Calculated properties

r2SCAN+rVV10 gives β-Sn (I41/amd) a conventional cell volume of 108.5 Å³ and a number of atoms in the cell of 4. DFT (r2SCAN) predicts that orthorhombic Nb3Se8Ta (Cmmm, No. 65) has a conventional cell volume (24 atoms) of 562.7 Å³.